First-principles data

| compound | symmetry | system | method | result |
|---|---|---|---|---|
| monoclinic Lu2W3O12 | C2/c | - | r2SCAN shifted to the HSE06 gap | n∞ 2.06; high-frequency dielectric constant ε∞ 4.26; 589 nm refractive index 2.11; optical birefringence (λ → ∞) 0.072; birefringence at 589 nm 0.077; Abbe number 34 |
| tetragonal YV2Al4 | I4/mmm | - | r2SCAN meta-GGA | C11 194 GPa; C12 82.1 GPa; C13 39.3 GPa; C33 214 GPa; C44 86.2 GPa; C66 102 GPa |
| MgLa2CoO6 | R-3 | +1.6% uniaxial strain along [0001], other dimensions held | r2SCAN meta-GGA | total magnetic moment per atom 0.10 μ_B/atom |
| rhombohedral MgSc2HfS6 | R3 | - | r2SCAN shifted to the HSE06 gap | n∞ 2.60; high-frequency dielectric constant ε∞ 6.75; 589 nm refractive index 2.83; optical birefringence (λ → ∞) 0.013; birefringence at 589 nm 0.035; Abbe number 7.8 |
| rhombohedral ordered In0.5Al0.5F3 | R-3 | (10-10) facet | r2SCAN meta-GGA | surface energy 0.97 J/m^2 |
| tetragonal Ta5VW2 | I4/mmm | - | r2SCAN meta-GGA | formation energy per atom -0.03 eV/atom |
| P63/mmc Sc2O2S(0001) on Fm-3m PbS(100) | - | - | r2SCAN+rVV10 | ideal work of separation 0.451 J/m^2; minimum atom–atom distance between film and substrate 2.76 Å; interfacial dipole shift 0.261 eV |
| tetragonal CaYAlO4 | I4mm | negative charge carriers (e⁻) | HSE06 + SOC | peak thermoelectric power factor per relaxation time at 300 K 3.2 ×10¹⁰ W/(m K² s); peak thermoelectric power factor per relaxation time at 600 K 8.9 ×10¹⁰ W/(m K² s); peak thermoelectric power factor per relaxation time at 900 K 16 ×10¹⁰ W/(m K² s) |